Calculated properties

| compound | symmetry | case | method | remark | result |
|---|---|---|---|---|---|
| Au2NiSc4Zn | R-3m | - | r2SCAN | - | 400–700 nm absorption cross section per volume of a sphere in water in the small-particle limit 22 μm²/μm³; 700–1350 nm absorption cross section per volume of a sphere in water in the small-particle limit 11 μm²/μm³ |
| Pd2SnSr2 | Fdd2 | - | Meep, on r2SCAN | - | wire-grid extinction ratio (ER) at λ = 365 nm 16.6 dB; WGP transmittance at 365 nm 61 % |
| CoGeS4 | P1 | - | r2SCAN+rVV10 | - | mass per unit volume 3.88 g/cm3; decomposition energy (negative if stable) 38 meV atom⁻¹; cohesive energy E_c 3.97 eV atom⁻¹; density of states at the Fermi energy 0.16 per eV per atom |
| Ag2SnTe3(100) surface | Cmc21 | t_film = 13.5 Å | HSE06 | - | calculated smallest direct gap 1.123 eV |
| B2Mg2NiRh5 | P4/mbm | dilute limit of Si doping | r2SCAN | it replaces Ni | enthalpy of solution at saturation -0.48 eV; volume change ΔV -0.1 Å³ per solute atom |
| AgHgO4P | Fdd2 | - | r2SCAN | - | mean Ag Bader volume 18.9 Å3; mean Hg Bader volume 18.9 Å3; mean P Bader volume 2.9 Å3; mean O Bader volume 13.8 Å3 |
| α-AlCl4Cu | - | - | r2SCAN | - | modulus of rigidity 8 GPa; modulus of elasticity in tension 20 GPa |
| O6Sc3Y | Ia-3 | - | HSE06 | - | calculated E_g (direct) 5.48 eV; calculated SOC-corrected band gap 5.43 eV; mass per unit volume 4.22 g/cm3; decomposition energy (negative if stable) 33 meV atom⁻¹ |
| PrRhSi | P4/nmm | constrained to the PrCoSi lattice | PBEsol | - | net magnetic moment μ 0.75 μB/atom |
| GeIn2Te4 | I-42m | - | r2SCAN+SOC | The undoped crystal's own electrons and holes change the coefficient by 10 μV/K or more up to 10¹⁹ per cm³ at 300 K, up to 10²⁰ at 600 K and up to 10²⁰ at 900 K, and the second set's often at heavier doping and lower temperature too. Those values, of which some even have their sign reversed, hang on the gap, and on giving electrons and holes the same relaxation time. r2SCAN usually makes a gap too narrow. HSE06 gives these bands a gap of 0.29 eV | Seebeck coefficient along a at zero doping and T = 300 K -2 μV/K; Seebeck coefficient along a at zero doping and T = 600 K 1 μV/K; Seebeck coefficient along a at zero doping and T = 900 K 2 μV/K; thermoelectric power of the undoped crystal parallel to the c axis at 300 K -120 μV/K; thermoelectric power of the undoped crystal parallel to the c axis at 600 K -137 μV/K; thermoelectric power of the undoped crystal parallel to the c axis at 900 K -144 μV/K |
| CaF6Ni | R-3 | - | evGW0@r2SCAN | - | calculated band gap 6.39 eV |
| Ir3PtSi4Zr2 | P-4m2 | - | AM05 | - | enthalpy of formation -0.98 eV atom⁻¹ |
| non-crystalline Si33.1B3.3O48.3N15.3 | - | - | r2SCAN+rVV10 | a learned potential made the glass | average B Born effective charge Z* 2.01 e; average N Born effective charge Z* -1.99 e; average O Born effective charge Z* -1.69 e; average Si Born effective charge Z* 3.19 e |
| F3Mn | P21/c | - | r2SCAN+U | - | electron effective mass m_e* along the b direction 1.4 m_0; effective electron mass at 3° to the [10−1] direction 4.2 m_0; CB effective mass m_e* at 23° from the a* direction 4.6 m_0 |
| NaO8S2V | C2/m | - | r2SCAN+U | - | u_rms(Na) along a at 298 K 0.145 Å; root-mean-square displacement of sodium atoms along b at 298 K 0.214 Å; rms vibrational amplitude of sodium in the c direction at 298 K 0.123 Å; u_rms(V) along a at 298 K 0.083 Å; root-mean-square displacement of vanadium atoms along b at 298 K 0.097 Å; rms vibrational amplitude of vanadium in the c direction at 298 K 0.100 Å |
| monoclinic O2Zr | P21/c | pair made of C substituting for O and Ge substituting for Zr | HSE06 | - | metastable (2+/1+) level relative to the valence band maximum 3.66 eV; metastable (2+/1+) level's depth below the conduction band minimum 1.54 eV; metastable (1+/0) level relative to the valence band maximum 3.24 eV; metastable (1+/0) level's depth below the conduction band minimum 1.97 eV; metastable (0/1−) level relative to the valence band maximum 3.37 eV; metastable (0/1−) level's depth below the conduction band minimum 1.84 eV |